DFT results

r²SCAN run on Ti2MnSi3 in P6_3/mmc finished: average net Bader charge per Ti atom = 1.22 e, average net Bader charge per Mn atom = -0.39 e, average net Bader charge per Si atom = -0.68 e